Computed values

## CuZn<sub>10</sub>Ga<sub>3</sub>Al<sub>4</sub>TaV<sub>5</sub>N<sub>24</sub> (space group #1), Li substituting for Zn
the study of a defect (r²SCAN, along one configuration coordinate) results
room-temperature linewidth of the acceptor emission band: 0.28 eV
defect Huang-Rhys factor S: 2.8

## Ag3SbS4 (space group Pmn21), Pd on Ag's site
the study of a defect (r²SCAN, along one configuration coordinate) results
room-temperature linewidth of the acceptor emission band: 0.18 eV

## Al<sub>7</sub>Si<sub>16</sub>BC<sub>16</sub>N<sub>8</sub> (space group #156), Sc substituting for Si
the study of a defect (r²SCAN, along one configuration coordinate) results
room-temperature linewidth of the acceptor emission band: 0.46 eV
defect Huang-Rhys factor S: 5.6